Computed values

Crystal  Symmetry  Method  Unit cell volume (Z = 2) [Å³]  Volume per atom [Å³]
SrMg2AuGa  I4mm  DFT-LDA  226.1  22.61